When holes in Ge3As2Se6 (R-3m) is calculated with r2SCAN + spin-orbit coupling (remark: The undoped crystal's own electrons and holes change the coefficient by 10 μV/K or more up to 10¹⁹ per cm³ at 600 K and up to 10²⁰ at 900 K, and the second set's often at heavier doping and lower temperature too. Those values hang on the gap, and on giving electrons and holes the same relaxation time. r2SCAN usually makes a gap too narrow. HSE06 gives these bands a gap of 0.54 eV), the S (900 K, doping 1e+18 cm⁻³) is 31 μV/K, the S (900 K, doping 1e+19 cm⁻³) is 102 μV/K, the S (900 K, doping 1e+20 cm⁻³) is 243 μV/K and the S (900 K, doping 1e+21 cm⁻³) is 115 μV/K. When electrons in the conduction band of Ba9Ge4O (I4/m, #87) is calculated with HSE06 + spin-orbit coupling, the S (900 K, doping 1e+18 cm⁻³) is -202 μV/K, the S (900 K, doping 1e+19 cm⁻³) is -242 μV/K, the S (900 K, doping 1e+20 cm⁻³) is -206 μV/K and the S (900 K, doping 1e+21 cm⁻³) is -78 μV/K. We ran HSE06 + spin-orbit coupling on hole transport in AlCaF6Na (P321, #150) (remark: The holes are so heavy that they may hop rather than move in bands, which the calculation assumes) and found that its S (900 K, doping 1e+18 cm⁻³) is 946 μV/K, its S (900 K, doping 1e+19 cm⁻³) is 747 μV/K, its S (900 K, doping 1e+20 cm⁻³) is 549 μV/K and its S (900 K, doping 1e+21 cm⁻³) is 352 μV/K. We ran r2SCAN + spin-orbit coupling on electrons in the conduction band of Ag2CdSnTe4 (I-42m, #121) (remark: The undoped crystal's own electrons and holes change the coefficient by 10 μV/K or more up to 10¹⁸ per cm³ at 300 K, up to 10¹⁹ at 600 K and up to 10¹⁹ at 900 K, and the second set's often at heavier doping and lower temperature too. Those values hang on the gap, and on giving electrons and holes the same relaxation time. r2SCAN usually makes a gap too narrow. HSE06 gives these bands a gap of 0.38 eV) and found that its S (900 K, doping 1e+18 cm⁻³) is -73 μV/K, its S (900 K, doping 1e+19 cm⁻³) is -116 μV/K and its S (900 K, doping 1e+20 cm⁻³) is -151 μV/K. When electrons in the conduction band of O2SrZn (Pnma, #62) is calculated with r2SCAN + spin-orbit coupling, the S (900 K, doping 1e+18 cm⁻³) is -502 μV/K, the S (900 K, doping 1e+19 cm⁻³) is -306 μV/K and the S (900 K, doping 1e+20 cm⁻³) is -132 μV/K. We ran r2SCAN + spin-orbit coupling on hole transport in SSi (Cmc21, #36) (remark: The undoped crystal's own electrons and holes change the coefficient by 10 μV/K or more up to 10¹⁹ per cm³ at 600 K and up to 10¹⁹ at 900 K, and the second set's often at heavier doping and lower temperature too. Those values, of which some even have their sign reversed, hang on the gap, and on giving electrons and holes the same relaxation time. r2SCAN usually makes a gap too narrow. HSE06 gives these bands a gap of 0.83 eV) and found that its S (900 K, doping 1e+18 cm⁻³) is -52 μV/K, its S (900 K, doping 1e+19 cm⁻³) is 99 μV/K, its S (900 K, doping 1e+20 cm⁻³) is 208 μV/K and its S (900 K, doping 1e+21 cm⁻³) is 71 μV/K. When holes in BaAl2Si2O8 (P21/c) is calculated with HSE06 + spin-orbit coupling (remark: The holes are so heavy that they may hop rather than move in bands, which the calculation assumes), the S (900 K, doping 1e+18 cm⁻³) is 863 μV/K, the S (900 K, doping 1e+19 cm⁻³) is 664 μV/K, the S (900 K, doping 1e+20 cm⁻³) is 466 μV/K and the S (900 K, doping 1e+21 cm⁻³) is 267 μV/K. We ran HSE06 + spin-orbit coupling on electrons in the conduction band of AlCa6N5 (P63/mcm, #193) and found that its S (900 K, doping 1e+18 cm⁻³) is -519 μV/K, its S (900 K, doping 1e+19 cm⁻³) is -323 μV/K and its S (900 K, doping 1e+20 cm⁻³) is -147 μV/K. When electrons in the conduction band of CuHfS4Sc (Imma, #74) is calculated with HSE06 + spin-orbit coupling, the S (900 K, doping 1e+18 cm⁻³) is -464 μV/K, the S (900 K, doping 1e+19 cm⁻³) is -305 μV/K and the S (900 K, doping 1e+20 cm⁻³) is -146 μV/K. We ran HSE06 + spin-orbit coupling on electrons in SrSn3Se4 (Pm) and found that its S (900 K, doping 1e+18 cm⁻³) is -526 μV/K, its S (900 K, doping 1e+19 cm⁻³) is -410 μV/K, its S (900 K, doping 1e+20 cm⁻³) is -222 μV/K and its S (900 K, doping 1e+21 cm⁻³) is -91 μV/K. We ran HSE06 + spin-orbit coupling on electrons in the conduction band of N12P6SZn4 (I-43m, #217) and found that its S (900 K, doping 1e+18 cm⁻³) is -673 μV/K, its S (900 K, doping 1e+19 cm⁻³) is -476 μV/K, its S (900 K, doping 1e+20 cm⁻³) is -286 μV/K and its S (900 K, doping 1e+21 cm⁻³) is -139 μV/K. When hole transport in HfS2 (P63/mmc, #194) is calculated with r2SCAN + spin-orbit coupling (remark: The undoped crystal's own electrons and holes change the coefficient by 10 μV/K or more up to 10¹⁸ per cm³ at 900 K, and the second set's often at heavier doping and lower temperature too. Those values hang on the gap, and on giving electrons and holes the same relaxation time. r2SCAN usually makes a gap too narrow. HSE06 gives these bands a gap of 1.82 eV), the S (900 K, doping 1e+18 cm⁻³) is 727 μV/K, the S (900 K, doping 1e+19 cm⁻³) is 540 μV/K, the S (900 K, doping 1e+20 cm⁻³) is 342 μV/K and the S (900 K, doping 1e+21 cm⁻³) is 149 μV/K. We ran r2SCAN + spin-orbit coupling on electrons in the conduction band of BaGe3O9Sn (P-6c2, #188) and found that its S (900 K, doping 1e+18 cm⁻³) is -516 μV/K, its S (900 K, doping 1e+19 cm⁻³) is -320 μV/K and its S (900 K, doping 1e+20 cm⁻³) is -143 μV/K. We ran HSE06 + spin-orbit coupling on hole transport in Al2GaP3 (Cc, #9) and found that its S (900 K, doping 1e+18 cm⁻³) is 714 μV/K, its S (900 K, doping 1e+19 cm⁻³) is 516 μV/K, its S (900 K, doping 1e+20 cm⁻³) is 320 μV/K and its S (900 K, doping 1e+21 cm⁻³) is 137 μV/K. We ran HSE06 + spin-orbit coupling on holes in AgInGa4Te8 (C2) and found that its S (900 K, doping 1e+18 cm⁻³) is 341 μV/K, its S (900 K, doping 1e+19 cm⁻³) is 429 μV/K, its S (900 K, doping 1e+20 cm⁻³) is 247 μV/K and its S (900 K, doping 1e+21 cm⁻³) is 82 μV/K. When electrons in Zn2InO2(PO4) (C2/c) is calculated with HSE06 + spin-orbit coupling, the S (900 K, doping 1e+18 cm⁻³) is -504 μV/K, the S (900 K, doping 1e+19 cm⁻³) is -308 μV/K and the S (900 K, doping 1e+20 cm⁻³) is -132 μV/K. We ran HSE06 + spin-orbit coupling on electrons in the conduction band of Se3TeZn4 (R3m, #160) and found that its S (900 K, doping 1e+18 cm⁻³) is -387 μV/K, its S (900 K, doping 1e+19 cm⁻³) is -200 μV/K and its S (900 K, doping 1e+20 cm⁻³) is -69 μV/K. When holes in KSbO2 (C2/c) is calculated with HSE06 + spin-orbit coupling, the S (900 K, doping 1e+18 cm⁻³) is 790 μV/K, the S (900 K, doping 1e+19 cm⁻³) is 591 μV/K, the S (900 K, doping 1e+20 cm⁻³) is 393 μV/K and the S (900 K, doping 1e+21 cm⁻³) is 196 μV/K. When hole transport in Bi2FePdZr2 (I-42d, #122) is calculated with r2SCAN + spin-orbit coupling (remark: The undoped crystal's own electrons and holes change the coefficient by 10 μV/K or more up to 10¹⁸ per cm³ at 600 K and up to 10¹⁹ at 900 K, and the second set's often at heavier doping and lower temperature too. Those values, of which some even have their sign reversed, hang on the gap, and on giving electrons and holes the same relaxation time. HSE06 gives these bands a gap of 1.00 eV), the S (900 K, doping 1e+18 cm⁻³) is -32 μV/K, the S (900 K, doping 1e+19 cm⁻³) is 327 μV/K, the S (900 K, doping 1e+20 cm⁻³) is 427 μV/K and the S (900 K, doping 1e+21 cm⁻³) is 237 μV/K. When electrons in the conduction band of BiRuTe (P21/c, #14) is calculated with r2SCAN + spin-orbit coupling (remark: The undoped crystal's own electrons and holes change the coefficient by 10 μV/K or more up to 10¹⁹ per cm³ at 600 K and up to 10²⁰ at 900 K, and the second set's often at heavier doping and lower temperature too. Those values hang on the gap, and on giving electrons and holes the same relaxation time. r2SCAN usually makes a gap too narrow. HSE06 gives these bands a gap of 0.76 eV), the S (900 K, doping 1e+18 cm⁻³) is -72 μV/K, the S (900 K, doping 1e+19 cm⁻³) is -149 μV/K, the S (900 K, doping 1e+20 cm⁻³) is -287 μV/K and the S (900 K, doping 1e+21 cm⁻³) is -150 μV/K. When electrons in LuScO3 (P63/mmc) is calculated with r2SCAN + spin-orbit coupling, the S (900 K, doping 1e+18 cm⁻³) is -726 μV/K, the S (900 K, doping 1e+19 cm⁻³) is -528 μV/K, the S (900 K, doping 1e+20 cm⁻³) is -329 μV/K and the S (900 K, doping 1e+21 cm⁻³) is -134 μV/K. When electrons in the conduction band of S2Se2SiSr2 (P21/m, #11) is calculated with r2SCAN + spin-orbit coupling, the S (900 K, doping 1e+18 cm⁻³) is -638 μV/K, the S (900 K, doping 1e+19 cm⁻³) is -440 μV/K, the S (900 K, doping 1e+20 cm⁻³) is -250 μV/K and the S (900 K, doping 1e+21 cm⁻³) is -101 μV/K. We ran r2SCAN + spin-orbit coupling on electrons in the conduction band of Ba3O5Sc2Se (P4/mmm, #123) and found that its S (900 K, doping 1e+18 cm⁻³) is -610 μV/K, its S (900 K, doping 1e+19 cm⁻³) is -414 μV/K, its S (900 K, doping 1e+20 cm⁻³) is -227 μV/K and its S (900 K, doping 1e+21 cm⁻³) is -79 μV/K. We ran hybrid DFT (HSE06) on hole transport in xenotime-type AsHoO4 and found that its S (900 K, doping 1e+18 cm⁻³) is 874 μV/K, its S (900 K, doping 1e+19 cm⁻³) is 676 μV/K, its S (900 K, doping 1e+20 cm⁻³) is 477 μV/K and its S (900 K, doping 1e+21 cm⁻³) is 279 μV/K.